DFT results

tetragonal ordered ZnSn0.5Si0.5P2 (I-4) by AMSET (on r2SCAN's bands) => electron drift mobility in the PV cell 289.7 cm²/(V s), hole mobility μp in the solar cell 179.2 cm²/(V s)